ZnZrCl6 (space group P-31c) by r2SCAN+rVV10 -> ab-plane hole mass 4.3 m_0, m<sub>h</sub>* along c 15 m_0
BaCa<sub>3</sub>N<sub>12</sub>O<sub>6</sub>Si<sub>10</sub> (space group P1) by DFT (r2SCAN) -> effective mass of holes at 16° to the ac-plane normal 0.87 m_0, hole effective mass along [100] 4.4 m_0
nickel hydrazinium sulfate (space group P-1) by r2SCAN+U+rVV10 -> m*<sub>h</sub> (3° off [101]) 1.9 m_0, hole effective mass at 21° from the b axis 27 m_0, m*<sub>h</sub> (22° off [11−1]) 44 m_0
RbGdCdTe3 (space group Cmcm) by r2SCAN+rVV10 -> hole effective mass along [100] 0.23 m_0, m<sub>h</sub>* along c 1.5 m_0, hole eff. mass (b direction) 1.9 m_0
Mg<sub>2</sub>PaSe<sub>6</sub>Tl<sub>3</sub> (space group C2/m) by r2SCAN+rVV10 -> effective hole mass along the ab-plane normal 0.27 m_0, hole effective mass along [100] 1.4 m_0, hole eff. mass (b direction) 1.5 m_0
C<sub>12</sub>H<sub>12</sub>Cl<sub>4</sub>N<sub>2</sub>O<sub>2</sub>Pu (space group P-1) by r2SCAN+rVV10 -> m*<sub>h</sub> (7° off [10−1]) 11 m_0, m*<sub>h</sub> (12° off [111]) 46 m_0
LiRbS<sub>4</sub>W (space group P2<sub>1</sub>/m) by r2SCAN+rVV10 -> hole eff. mass (b direction) 0.64 m_0, effective hole mass along a direction tilted 13° from the normal to the b–c plane 5.0 m_0, hole eff. mass (13° from c) 15 m_0
SrPdTeO6 (space group P312) by DFT (r2SCAN) -> ab-plane hole mass 5.6 m_0, m<sub>h</sub>* along c 4.1 m_0
KAgP2O6 (space group P21/c) by DFT (r2SCAN) -> m*<sub>h</sub> (24° off [101]) 9.1 m_0, hole eff. mass (b direction) 12 m_0
BaHI<sub>3</sub>O<sub>9</sub> (space group P2<sub>1</sub>/c) by DFT (r2SCAN) -> m<sub>h</sub>* normal to the bc plane 3.5 m_0, hole eff. mass (b direction) 4.2 m_0, m<sub>h</sub>* along c 12 m_0
Ag<sub>3</sub>Bi<sub>2</sub>Fr<sub>3</sub> (space group R-3m) by r2SCAN+rVV10 -> ab-plane hole mass 0.67 m_0, m<sub>h</sub>* along c 0.83 m_0
Ag<sub>2</sub>AlScTe<sub>4</sub> (space group I-4) by r2SCAN+rVV10 -> ab-plane hole mass 2.9 m_0, m<sub>h</sub>* along c 3.8 m_0
BaTeS3 (space group Pnma) by r2SCAN+rVV10 -> m<sub>h</sub>* along c 0.75 m_0, hole eff. mass (b direction) 1.1 m_0, hole effective mass along [100] 6.2 m_0
NaNdS<sub>4</sub>Si (space group P2<sub>1</sub>/m) by DFT (r2SCAN) -> hole eff. mass (b direction) 0.45 m_0, effective mass of holes at 2° to the ab-plane normal 2.8 m_0, m<sub>h</sub>* (2° from a) 3.4 m_0
ClCsF<sub>2</sub>Ge (space group P2<sub>1</sub>/m) by r2SCAN+rVV10 -> hole effective mass along [100] 0.41 m_0, hole eff. mass (b direction) 4.3 m_0
CoFeO<sub>8</sub>P<sub>2</sub> (space group P2<sub>1</sub>/m) by r2SCAN+U -> hole eff. mass (b direction) 2.7 m_0, hole effective mass along [100] 29 m_0
Nd<sub>2</sub>B<sub>6</sub>O<sub>10</sub>(OH)<sub>4</sub>·H<sub>2</sub>O (space group C2/c) by r2SCAN+rVV10 -> hole eff. mass (b direction) 4.8 m_0, m<sub>h</sub>* along c 9.1 m_0
Al<sub>4</sub>Ba<sub>3</sub>F<sub>4</sub>O<sub>16</sub>Sr<sub>9</sub> (space group P422) by DFT (r2SCAN) -> ab-plane hole mass 2.8 m_0, m<sub>h</sub>* along c 1.6 m_0
CdCl<sub>3</sub>FRb<sub>2</sub> (space group Immm) by r2SCAN+rVV10 -> hole eff. mass (b direction) 0.63 m_0, hole effective mass along [100] 8.4 m_0, m<sub>h</sub>* along c 35 m_0
LiN<sub>2</sub>V (space group I-42d) by DFT (r2SCAN) -> ab-plane hole mass 1.6 m_0, m<sub>h</sub>* along c 2.1 m_0
HgMgO<sub>2</sub> (space group C2/c) by DFT (r2SCAN) -> hole eff. mass (b direction) 1.0 m_0, effective hole mass along the ab-plane normal 1.1 m_0, hole effective mass along [100] 1.9 m_0
KCaBeCl5 (space group C2/c) by r2SCAN+rVV10 -> effective hole mass along a direction tilted 16° from the normal to the b–c plane 3.1 m_0, hole eff. mass (16° from c) 9.7 m_0, hole eff. mass (b direction) 13 m_0
Cs<sub>2</sub>I<sub>5</sub>Li<sub>3</sub> (space group C2/m) by r2SCAN+rVV10 -> hole eff. mass (4° from c) 0.59 m_0, m<sub>h</sub>* perpendicular to that direction 3.4 m_0
Br<sub>2</sub>CdFIn (space group P2<sub>1</sub>/m) by r2SCAN+rVV10 -> hole eff. mass (b direction) 1.3 m_0, effective hole mass along a direction tilted 5° from the normal to the b–c plane 1.3 m_0, hole eff. mass (5° from c) 4.2 m_0